DFT results

tetragonal copper(I) tetraiodomercurate(II), +1.5% uniaxial strain along [001] by MACE-MPA-0+D3(BJ) (machine-learned potential) → lowest q = 0 optical phonon frequency ν_opt (minus sign if imaginary) 31.82 cm^-1
Ba2MnTe3 [Pnma] by r2SCAN+rVV10 and HSE06 → ν of the strongest IR band 105 cm^-1, absolute infrared intensity of the most intense band 152 km/mol, summed IR intensity ΣI_IR 852 km/mol, highest LO frequency of the IR-active modes 201 cm^-1